First-principles data

With r²SCAN with HSE06 band edges, we obtain for NbW on amorphous SiO2 (remark: a learned potential made the glass; doubtful) a hole barrier of 5.431 eV.